First-principles data

PET-OMAD-S (machine-learned potential) predicts that the intermetallic Ag₅Sn (010) surface in #12 (8.8 Å slab) has a surface energy σ of 1.1 J/m2.
HSE06 predicts that a (100) slab of iridium boride (IrB₂) in #59 (7.8 Å slab) (remark: doubtful: it includes the strain energy of another functional's geometry) has a surface energy σ of 2.0 J/m2.
r2SCAN gives a (010) slab of barium silver vanadium sulfide (BaAg₂VS₄) in #23 (10.5 Å slab) (remark: doubtful: it includes the strain energy of another functional's geometry) a surface energy σ of 0.2 J/m2.
r2SCAN+U predicts that the (001) surface of Mg9MnO10 in Cmmm has a surface energy σ of 1.0 J/m2.
r2SCAN predicts that a (041) slab of calcium copper germanide (CaCu₆Ge₂) in #63 has a surface energy σ of 1.1 J/m2.
r2SCAN gives the (0001) surface of Ba2Pd17 in R-3m a surface energy σ of 1.4 J/m2.
r2SCAN+rVV10 predicts that the GaGe₂Sb (112) surface in #122 has a surface energy σ of 0.8 J/m2.
r2SCAN+rVV10+SOC gives the intermetallic La₅YAg₄ (110) surface in #123 (10.6 Å slab) (remark: doubtful: it includes the strain energy of another functional's geometry) a surface energy σ of 1.0 J/m2.
r2SCAN gives the La₂Be₂GeSi (013) surface in #44 a surface energy σ of 1.2 J/m2.
r2SCAN gives the orthorhombic SrCuO₂ (001) surface (outermost layer SrCuO₂, subsurface SrCuO₂) a surface energy σ of 1.1 J/m2.
r2SCAN gives the (121) surface of W2CoB2 in Immm (no spin) a surface energy σ of 3.6 J/m2.
r2SCAN+U gives the GaCr(BO₃)₂ (011̄2) surface in #148 (outermost layer a half layer of B₂O₂, subsurface 2 O) a surface energy σ of 1.4 J/m2.
r2SCAN gives the GeO₂ (110) surface in #43 a surface energy σ of 0.7 J/m2.
r2SCAN predicts that the Ag₄As₂O₅ (102) surface in #52 has a surface energy σ of 0.1 J/m2.
r2SCAN predicts that a (001) slab of lithium nickel germanide (Li₂NiGe₂) in #127 (nonmagnetic calculation) has a surface energy σ of 0.8 J/m2.
r2SCAN gives a (010) slab of barium zinc oxide (BaZn₂O₃) in #36 a surface energy σ of 0.7 J/m2.
r2SCAN gives a (111) slab of vanadium iron antimonide (V₇Fe₉Sb₈) in #216 a surface energy σ of 1.4 J/m2.
PBEsol gives the (010) surface of KLiCu2Cl4 in I222 (11.0 Å film) a surface energy σ of 0.1 J/m2.
r2SCAN+rVV10 gives a (130) slab of barium lanthanum silver selenide (BaLaAgSe₃) in #63 (outermost layer Ag, subsurface BaSe) a surface energy σ of 0.6 J/m2.
HSE06 predicts that a (112̄0) slab of tantalum cobalt nickel silicide (TaCo₂NiSi₅) in #156 (5.7 Å slab) (remark: doubtful: it includes the strain energy of another functional's geometry) has a surface energy σ of 2.1 J/m2.
r2SCAN gives the (110) surface of ZrMnNi4 in F-43m a surface energy σ of 2.3 J/m2.
r2SCAN+rVV10 gives the intermetallic ZrAu (110) surface in #123 a surface energy σ of 1.7 J/m2.
r2SCAN+rVV10 predicts that the (032) surface of Li2ZnSnS4 in Pc has a surface energy σ of 0.6 J/m2.
r2SCAN predicts that the enargite Cu₃AsS₄ (110) surface has a surface energy σ of 0.3 J/m2.